First-principles data

CoNiAgCu (Pmm2); r2SCAN+rVV10 (remark: another spin order may be lower); total magnetic moment per formula unit 2.53 Bohr magnetons
K2ZrS3 (Cmc21); r2SCAN+rVV10; magnetic moment per formula unit 0.00 μB
GdMnSb2O8 (P2); HLE17 (remark: another spin order may be lower); net moment 11.00 μB/formula unit
hafnium tungsten vanadium oxide Hf2WVO8 (Cmmm); r2SCAN+rVV10 (remark: another spin order may be lower); magnetic moment 3.01 μB/formula unit
nickel manganese iron sulfide NiMnFeS3 (P21/m); r2SCAN+rVV10; total magnetic moment per formula unit 0.00 Bohr magnetons
MgS (P63/m); DFT-r2SCAN; total magnetic moment per formula unit 0.00 μB
Rh-Co-Al compound Rh4CoAl5 (P4/mmm); DFT-HSE06; net moment 0.93 μB/formula unit
tetratitanium heptoxide (P-1); DFT-PBE; magnetic moment per formula unit 0.9 μB
Mn2OSeI2 (Pmm2); DFT (LDA) (remark: another spin order may be lower); net magnetic moment 8.10 μB/formula unit
sodium tellurate (Pbam); DFT-HSE06; total magnetic moment per formula unit 0.00 μB
Fe2CoGa (P-43m); DFT-PBE; total magnetic moment 5.42 μB/formula unit
copper mercury aluminum sulfide CuHg2AlS4 (I-4); DFT-r2SCAN; total spin moment per formula unit 0.00 μB
(S4)(BBr4)2 (P-1); r2SCAN+D4; total magnetic moment 0.00 μB/formula unit
magnesium metaborate (C2/c); DFT-r2SCAN; net magnetic moment 0.00 μB per formula unit
calcium copper zirconium oxide CaCu2ZrO4 (P2/c); DFT-r2SCAN; net magnetic moment 0.00 μB per formula unit
W24N47H (C2); r2SCANh; net moment per formula unit 0.00 μB
lead uranium sulfide PbUS3 (Pnma); r2SCAN+rVV10; total magnetic moment 2.0 μB/formula unit
spinel manganese ferrite (Fd-3m); LAK; magnetic moment 5.00 μB per formula unit
cesium vanadium chromium fluoride Cs3V2CrF12 (Amm2); HSEsol (remark: another spin order may be lower); net moment 7.00 μB/formula unit
Rb2CoS3 (C2/m); DFT-r2SCAN; total magnetic moment 0.00 μB per formula unit
iron rhodium oxide FeRhO3 (R-3); r2SCAN+rVV10; total spin moment 0.00 μB per formula unit
CaCuCl6 (R-3); vdW-DF-C09 (remark: doubtful: the run may have ended in a false, metastable or unconverged electronic or spin state); total spin moment per formula unit 0.00 μB
neodymium copper manganese telluride NdCuMnTe3 (Cmcm); DFT-r2SCAN (remark: 4f moments left out); total magnetic moment 0.00 μB per formula unit
rubidium gold hydride RbAuH2 (I4/mcm); r2SCAN+rVV10; total magnetic moment per formula unit 0.00 Bohr magnetons